Calculated properties

- P6/mmm MgB2(0001) on R-3c Al2O3(0001): r2SCAN+rVV10 shortest interfacial contact distance 1.39 Å, interfacial dipole 1.44 eV
- I4/m Ti5Se4(100) on F-43m GaAs(110): r2SCAN+rVV10 shortest interfacial contact distance 2.54 Å, interfacial dipole -1.17 eV